Calculated properties

PET-OMat-S (machine-learned potential) run on RuCo3 (R-3m) finished: conventional cell volume (hexagonal axes) = 141.9 Å³, number of atoms in the cell = 12
r²SCAN+U run on monoclinic Na3MoF6 (P21/c) finished: cell volume = 262.4 Å³, number of atoms in the cell = 20